Simulation summary

PBEsol+DMFT run on NbPtSi (space group Pnma) finished: electronic heat capacity coefficient = 4.341 mJ/(mol K²)